Calculated properties

compound, space group, system, theory, remark, result
AgCu3F6, No. 12, "(20-1) surface plane, terminated by 2 F, with F, pattern: 1 of 2 that end so beneath", r2SCAN meta-GGA, -, outer atoms move out from slab middle (F) -0.47 Å
lithium hexafluoroniobate, No. 12, -, DD-PBE0+SOC, -, calculated smallest direct gap 10.82 eV
CsHoS2, R-3m, -, HSE06 hybrid DFT, 4f levels left out, calculated band gap 2.99 eV
Sr3RhIn3Sn2, P-62m, -, r2SCAN meta-GGA, -, unscreened plasma energy of free electrons 3.22 eV; least unscreened plasma energy over polarisations 2.61 eV; lowest plasmon 11.59 eV; plasmonic quality −ε1/ε2 at 633 nm 0.11; sunlight absorbed by an opaque piece 47 %; daylight through a 10 nm film 26 %
gallium orthovanadate, No. 63, -, r2SCAN meta-GGA, -, hole mass (along a) 1.3 m_e; hole mass (along b) 2.0 m_e; hole mass (along c) 3.5 m_e
Ba4AlIr2O10, No. 36, -, HSE06 hybrid DFT, -, calculated band gap 1.18 eV
LiB13C2, Imma, holes, r²SCAN + spin-orbit coupling, -, Seebeck coefficient at 600 K (doping 1e+18 per cm³) 624 μV/K; Seebeck coefficient at 600 K (doping 1e+19 per cm³) 427 μV/K; Seebeck coefficient at 600 K (doping 1e+20 per cm³) 236 μV/K; Seebeck coefficient at 600 K (doping 1e+21 per cm³) 120 μV/K
Hf2AlC, No. 166, -, r2SCAN meta-GGA, -, plasma frequency 4.30 eV; rms Fermi velocity 6.97 ×10⁵ m/s; resistivity times mean free path 18.7 ×10⁻¹⁶ Ω m²; lowest plasma frequency 2.34 eV; highest plasma frequency 5.00 eV; resistivity times mean free path along best axis 13.9 ×10⁻¹⁶ Ω m²
KAcSiS4, No. 11, -, r²SCAN+rVV10, -, mean electron effective mass 1.20 electron masses
Sc2GeSe, No. 166, -, r2SCAN meta-GGA, -, resistivity at 300 K (a) 24 μΩ cm; resistivity at 300 K (c) 27 μΩ cm
In2(TeO3)3, No. 62, -, r2SCAN meta-GGA, -, "electrons per atom (filled shells, In 5s) 0.6; band centre from the valence band top (filled shells, In 5s) -5.55 eV; electrons per atom (filled shells, In 5p) 0.7; band centre from the valence band top (filled shells, In 5p) -3.98 eV; electrons per atom (filled shells, Te 5s) 1.4; band centre from the valence band top (filled shells, Te 5s) -8.25 eV"
Sr3ScCrO6, No. 167, -, r²SCAN+U and HSE06, -, static dielectric constant 13.2
LaPdSbO6, No. 149, "N_{O} center, in equilibrium with the host's decomposition products", r²SCAN with HSE06 band edges, -, formation energy with Fermi level at valence band top (charge 0) 4.50 eV; formation energy with Fermi level at valence band top (charge -1) 7.00 eV
Th2RuPt3Si4, No. 115, -, r2SCAN meta-GGA, -, resistivity times mean free path along worst axis 49.5 ×10⁻¹⁶ Ω m²
Li2LaAlO4, No. 121, "(110) in-plane biaxial strain of +2.4%, no out-of-plane cell relaxation", r2SCAN meta-GGA, without LO-TO splitting, highest zone-center phonon frequency 670 cm⁻¹
Sr2Ni4ZnAs3, No. 115, -, r2SCAN meta-GGA, -, permittivity at 633 nm (ε1) -6.2; permittivity at 633 nm (ε2) 14